Simulation summary

Calculations on monoclinic Th₂NiIr [P2₁/m, monoclinic] with r2SCAN yield a resistivity at 300 K of 16 μΩ cm.